First-principles data

| compound | case | method | longest H–neighbour distance in the first coordination sphere [Å] |
|---|---|---|---|
| monoclinic tetrathiafulvalene (C6H4S4) | (001) plane strained biaxially by +1% | r²SCAN+D3(BJ) | 1.081 |